First-principles data

ScS (space group P63/mmc) / DFT (PBEsol) / cell volume (Z = 2) 69.45 Å³ / volume per atom 17.36 Å³
SrSeO4 (space group F-43m) / DFT (PBEsol) / cell volume 414.2 Å³ / number of atoms in the cell 24
LiRu2Si (space group Fm-3m) / r2SCAN meta-GGA / cell volume 191.4 Å³ / number of atoms in the cell 16
Ba2ScF8 (space group C2/m) / r2SCAN meta-GGA / cell volume (Z = 2) 331.5 Å³
TiMnRhPb (space group F-43m) / HSEsol / cell volume 237.9 Å³ / number of atoms in the cell 16 / volume per atom 14.87 Å³
CaSnSe2 (space group P4/mmm) / DFT (PBEsol) / cell volume (4 atoms) 103.6 Å³ / volume per atom 25.90 Å³
Mg4Pt2AlSi (space group P-6m2) / r2SCAN+rVV10 / cell volume 137.1 Å³ / number of formula units Z 1
MgHg3Se3Te (space group Amm2) / BLYP / cell volume (16 atoms) 532.7 Å³ / volume per atom 33.29 Å³